Computed values

Within DFT-r2SCAN, the 99Ru Mössbauer spectrum of SrRu<sub>2</sub>O<sub>6</sub> in P6<sub>3</sub>/mcm is found to have a Ru Mössbauer isomer shift with respect to ruthenium metal of 0.05 mm/s, a ruthenium nuclear quadrupole coupling e²Qq of 0.37 mm/s, a zz component of the Ru electric-field-gradient tensor in its principal axis system of 4.84 ×10²¹ V/m² and an EFG asymmetry parameter η at the Ru site of 0.00. Within DFT-r2SCAN, the 99Ru Mössbauer spectrum of YScNiRu in P4mm is found to have a Ru Mössbauer isomer shift with respect to ruthenium metal of -0.10 mm/s, a ruthenium nuclear quadrupole coupling e²Qq of 0.20 mm/s, a zz component of the Ru electric-field-gradient tensor in its principal axis system of 2.55 ×10²¹ V/m² and an EFG asymmetry parameter η at the Ru site of 0.00.